KIr2P2F (space group I4/mmm) | r²SCAN | unit-cell volume (Z = 2) 277.4 Å³ | volume per atom 23.12 Å³
intermetallic W2IrNi (space group P4/mmm) | PET-OMAD-S (machine-learned potential) | unit-cell volume (4 atoms) 55.58 Å³
barium strontium oxide BaSr5O6 (space group C2/m) | r²SCAN | unit-cell volume 428.4 Å³ | number of formula units Z 2
AlB3N4 (space group Pmm2) | GFN1-xTB (tight binding) (remark: doubtful: it relaxed to a cell whose proportions differ from the given one's by over 8%) | unit-cell volume 92.16 Å³ | number of atoms in the cell 8